DFT results

r²SCAN predicts that tetragonal Mn3Ge has a unit-cell volume of 102.7 Å³, a number of formula units Z of 2 and a volume per atom of 12.84 Å³.
HSEsol predicts that spinel MgIn2S4 has a unit-cell volume of 1226 Å³, a number of atoms in the cell of 56 and a volume per atom of 21.89 Å³.
MACE-MPA-0 (machine-learned potential) gives Fe4Co in Fmmm a unit-cell volume of 235.4 Å³ and a number of atoms in the cell of 20.
optB88-vdW predicts that Mg2AuCu3 in R-3m has a unit-cell volume (hexagonal axes, Z = 3) of 279.7 Å³ and a volume per atom of 15.54 Å³.
r2SCAN50 predicts that Sr6Co2C6P5N in Pm has a unit-cell volume of 434.9 Å³ and a number of formula units Z of 1.
r²SCAN predicts that Pt2RhGe in Fmmm has a unit-cell volume of 472.6 Å³ and a number of atoms in the cell of 32.
HISS+SOC gives In3GaP2Sb2 in Cm a unit-cell volume of 448.9 Å³ and a number of formula units Z of 2.
r2SCAN+rVV10 predicts that (SF3)(BF4) in P23 has a unit-cell volume (Z = 4) of 524.5 Å³.
r2SCAN+rVV10 predicts that Pb3SnI2Br6 in C2/m has a unit-cell volume (24 atoms) of 911.3 Å³.
MACE-MPA-0 (machine-learned potential) predicts that WCr2PtP in P4/mmm has a unit-cell volume (5 atoms) of 77.39 Å³.
GGA-PBEsol gives La4Pd3PtBi4 in P-43m a unit-cell volume (Z = 1) of 321.3 Å³.
MACE-MPA-0 (machine-learned potential) predicts that TaNbP2 in Imm2 has a unit-cell volume (8 atoms) of 124.0 Å³.